[r2SCAN meta-GGA] cubic AsTe (F-43m): volume of the unit cell = 285.6 Å³, number of formula units Z = 4
[MACE-MPA-0 (machine-learned potential)] tetragonal Mn-Pt-Ni compound Mn6PtNi (P4/mmm): volume of the unit cell (Z = 1) = 100.1 Å³, volume per atom = 12.51 Å³